Formula	Space group	Method	Result
LaCu3Ru4O12	Im-3	DFT-r2SCAN	CIELAB lightness L* 57; metric chroma C*_ab 6
monoclinic Ba2Pd6CuSi	C2/m	DFT-r2SCAN	CIELAB lightness L* 77; color coordinate a* 2; colour coordinate b* -2; metric chroma C*_ab 3
hexagonal SrPd3Pt2	P6/mmm	DFT-r2SCAN	CIELAB lightness L* 83; color coordinate a* -3; colour coordinate b* 3; metric chroma C*_ab 4
CoPtAl2	P4/mmm	DFT-r2SCAN	CIELAB lightness L* 69; color coordinate a* 2; colour coordinate b* -1; metric chroma C*_ab 2
trigonal Ba3Sn8Bi	P3m1	DFT-r2SCAN	CIELAB lightness L* 85; color coordinate a* 0.00; colour coordinate b* 3; metric chroma C*_ab 3
orthorhombic BaAg5Al7	Imm2	DFT-r2SCAN	CIELAB lightness L* 85; color coordinate a* 0.00; colour coordinate b* -1; metric chroma C*_ab 1
La2NiPd3Ge4	P-4m2	DFT-r2SCAN	CIELAB lightness L* 75; color coordinate a* -1; colour coordinate b* 8; metric chroma C*_ab 8
orthorhombic SrCaGa4	Imm2	DFT-r2SCAN	CIELAB lightness L* 81; color coordinate a* -2; colour coordinate b* -5; metric chroma C*_ab 6